Calculated properties

MgCd2Zn3Te6 (space group Cm), neutral cadmium vacancy (V_{Cd}) (site 1 of 2), supercell of 36 atoms; HSE06 (remark: doubtful: the moment doesn't fit the electron count, so bands are partly filled on this k-mesh); computed widest band gap in the vicinity of the Fermi level 1.629 eV; computed occupied-unoccupied gap 0.000 eV; net spin magnetisation per cell 1.25 μB; maximum spin magnetic moment on a single atom 0.193 μB